DFT results

r2SCAN+U+rVV10 gives Mg$_3$FeCl$_8$ [C2/m, #12] a Fe–Cl nearest-neighbor distance of 2.49 Å and a Mg–Cl nearest-neighbor distance of 2.49 Å.